{"compound": "GaGeTe", "space_group": "R-3m", "method": "r2SCAN meta-GGA", "unit cell volume (hexagonal axes, Z = 6) [Å³]": 516.8}
{"compound": "Cu4AsO8", "space_group": "R3m", "method": "r2SCAN meta-GGA", "unit cell volume (hexagonal axes, 39 atoms) [Å³]": 416.5, "volume per atom [Å³]": 10.68}
{"compound": "trigonal Pb₃Zn₃STe₅", "space_group": "P3m1, no. 156", "method": "r2SCAN meta-GGA", "unit cell volume (Z = 1) [Å³]": 418.5}
{"compound": "cubic CrNiSn", "space_group": "F-43m, no. 216", "method": "PET-OMat-S (machine-learned potential)", "remark": "not the ground state", "unit cell volume [Å³]": 203.6, "number of formula units Z": 4}
{"compound": "tetragonal W₃Al", "space_group": "P4/mmm, no. 123", "method": "DFT (PBEsol)", "unit cell volume (4 atoms) [Å³]": 61.50}
{"compound": "Ti2Pt3", "space_group": "C2/m", "method": "DFT (PBEsol)", "unit cell volume [Å³]": 150.6, "number of atoms in the cell": 10}
{"compound": "ThOs2", "space_group": "Fd-3m", "method": "r2SCAN meta-GGA", "unit cell volume [Å³]": 455.5, "number of atoms in the cell": 24, "volume per atom [Å³]": 18.98}
{"compound": "monoclinic BaLaZnTaO₆", "space_group": "Pc, no. 7", "method": "HSE06 hybrid DFT", "unit cell volume [Å³]": 265.6, "number of atoms in the cell": 20}
{"compound": "tetragonal Sc₄NbV₃Ir₈Sb₈", "space_group": "P-4, no. 81", "method": "r2SCAN meta-GGA", "unit cell volume [Å³]": 473.5, "number of atoms in the cell": 24}
{"compound": "tetragonal MgPbO₂", "space_group": "P4/nmm, no. 129", "method": "PET-OMAD-S (machine-learned potential)", "unit cell volume (Z = 2) [Å³]": 142.6}
{"compound": "Ni4Ga3Ge4", "space_group": "R3m", "method": "r2SCAN meta-GGA", "unit cell volume (hexagonal axes) [Å³]": 477.2, "number of formula units Z": 3}
{"compound": "tetragonal Fe₂SbO₅", "space_group": "I4₁/amd, no. 141", "method": "CHGNet 0.3.0 (machine-learned potential)", "unit cell volume (32 atoms) [Å³]": 451.9}
{"compound": "trigonal Ca₂FeO₄", "space_group": "P31m, no. 157", "method": "r2SCAN+U", "unit cell volume [Å³]": 245.1, "number of formula units Z": 3, "volume per atom [Å³]": 11.67}
{"compound": "tetragonal tantalum phosphide (TaP)", "space_group": "I4₁md, no. 109", "method": "r2SCAN meta-GGA", "unit cell volume (Z = 4) [Å³]": 126.1}
{"compound": "rhombohedral Ni₃SnBiS₂", "space_group": "R-3m, no. 166", "method": "r2SCAN meta-GGA", "unit cell volume (hexagonal axes) [Å³]": 360.4, "number of formula units Z": 3}
{"compound": "hexagonal Y₅Pb₃", "space_group": "P6₃/mcm, no. 193", "method": "BLYP", "unit cell volume [Å³]": 494.4, "number of atoms in the cell": 16}